Simulation summary

compound	space group	case	method	result
AgMgGaSe$_{3}$	Cm	vanadium on the Mg site	r²SCAN+rVV10 with HSE06 band edges	number of unpaired electrons per defect of charge +1 2; number of unpaired electrons per defect of charge 0 3
Na$_{5}$Pr$_{4}$Si$_{4}$O$_{16}$F	I$\bar{4}$	Si vacancy	r²SCAN with HSE06 band edges	number of unpaired electrons per defect of charge -4 0.00